Computed values

crystal	space group	theory	remark	magnetic moment per formula unit [μB]
orthorhombic niobium oxytrifluoride (NbOF3)	Imm2, orthorhombic	r²SCAN+rVV10	-	0.00
orthorhombic KMo2Se4	Pmm2, orthorhombic	r2SCAN	-	0.00
monoclinic CuMnGaS3	Cm, monoclinic	r2SCAN	-	0.00
monoclinic CsMoCl4	C2/m, monoclinic	r²SCAN+U+rVV10	-	0.00
cubic cesium hexabromostannate (Cs2SnBr6)	Fm-3m, cubic	HSE06	-	0.00
α-gallium oxyhydroxide	Pnma, orthorhombic	HSE06+D3	-	0.00
tetragonal Fe4Ni3Pt3Cu2	I4/mmm, tetragonal	r2SCAN	another spin order may be lower	14.67
tetragonal Y2Au2Sn	P4_2/mnm, tetragonal	r2SCAN	-	0.00
NaCrCl2	P2/c	r²SCAN+rVV10	-	0.00
hexagonal TiCo7	P-6m2, hexagonal	r2SCAN	doubtful	9.72
rhombohedral CrMo3F12	R-3, rhombohedral	PBE	-	0.00
rhombohedral Y2PtTe2	R-3m, rhombohedral	r2SCAN	-	0.00
hexagonal LaNi3B2	P6/mmm, hexagonal	r2SCAN	the magnetic order is undecided	0.44
tetragonal HfPd5Al2	I4/mmm, tetragonal	r2SCAN	-	0.00
L12 FePd3	Pm-3m, cubic	r2SCAN	-	4.43
monoclinic Cu2Al2O5	C2/m, monoclinic	r2SCAN	-	0.00
Ba2LaHfO6	C2/m	r2SCAN	-	1.0
monoclinic V6CrMn2	C2/m, monoclinic	r2SCAN	-	0.00
hexagonal Ti2Re3Al	P6_3/mmc, hexagonal	r2SCAN	-	0.00
rhombohedral YAgSe2	R-3m, rhombohedral	r2SCAN	-	0.00
tetragonal Ta3Mo4Re	P4/mmm, tetragonal	r2SCAN	-	0.00
CaYB8	Cmmm	r2SCAN	-	0.00
cubic cesium hexafluoroantimonate (CsSbF6)	Fm-3m, cubic	PBE	-	0.00
Mg2Ti3C2O3	R-3m	r2SCAN	-	0.00
tetragonal Ti4MoN5	I4/m, tetragonal	r2SCAN	-	0.00
HgSn13Se26	R-3	r²SCAN+rVV10	-	0.00
trigonal Cs2RuF6	P-3m1, trigonal	PBEsol+SOC	another spin order may be lower	1.98
monoclinic KMnSn3O8	Cm, monoclinic	r²SCAN+U	-	4.00
tetragonal TmPd2Ge2	I4/mmm, tetragonal	r2SCAN	4f moments left out	0.00
orthorhombic TaOI2F	Immm, orthorhombic	r²SCAN+rVV10	-	0.00
SrLa2Sc2O7	I4/mmm	r2SCAN	-	0.00
SrCdGa3	I-4m2	r²SCAN+rVV10	-	0.00